SnPbGe₇Si (space group Cm) by optPBE-vdW -> energy of formation 0.1 eV per atom
ScFe₂BC (space group Cmcm) by r2SCAN+SOC -> magnetic anisotropy constant 0.83 MJ/m³, magnetic anisotropy energy 0.14 meV per magnetic atom
BaZn2AgGa (space group I4mm) by HSE06 hybrid DFT -> density of states within about 0.4 eV of the Fermi level 0.442 states/eV per atom, highest zone-centre vibration of the computed cell 178.5 cm⁻¹, energy of mixing from BaZn3Ga and BaAg3Ga in the I4mm structure -5.286 meV/atom
CaGeSeO6 (space group P312) by r2SCAN meta-GGA -> shear modulus 69.0 GPa, Young's modulus 175 GPa, Poisson ratio 0.27, density 4.58 g/cm³, hydrostatic bulk modulus 118 GPa, universal anisotropy index 1.1
Rh on diamond(001) by r2SCAN meta-GGA -> interface energy 3.52 J/m²
K₂LiAlP₂ (space group Ibam) by r2SCAN meta-GGA -> mean Bader basin volume (K) 22.4 Å³, mean Bader basin volume (Li) 3.8 Å³, mean Bader basin volume (Al) 6.4 Å³, mean Bader basin volume (P) 41.5 Å³
Pd₃ZnSb₈ (space group R3̄) by r2SCAN meta-GGA -> unscreened plasma energy of free electrons 3.87 eV, lowest plasmon 15.72 eV, sunlight absorbed by an opaque piece 37 %, daylight through a 10 nm film 13 %, width of hyperbolic range 0.00 eV, mean interband ε2 from 800 to 2500 nm 41
Ti₂V₂Ru (space group I4/mmm) by r2SCAN meta-GGA -> volume 15 Å³ per atom
Tl2B2Se7 (space group C2/c) by r2SCAN+rVV10 -> rms displacement along one axis at 0 K (Tl) 0.049 Å, rms displacement along one axis at 0 K (B) 0.061 Å, rms displacement along one axis at 0 K (Se) 0.048 Å
Co₂VSi (space group P6₃/mmc) by r2SCAN meta-GGA (remark: the magnetic order is undecided) -> net moment 0.0 μB per atom
BaCaMg (space group I4mm), (110)-plane biaxial strain: -1% by PET-OMat-S (machine-learned potential) -> energy relative to the unstrained cell 0.938 meV/atom, mean in-plane stress, positive in tension -0.357 GPa
Sr₂CdIrO₆ (space group P2₁/c) by r2SCAN meta-GGA -> mean spins with what they induce (Ir) 3 μB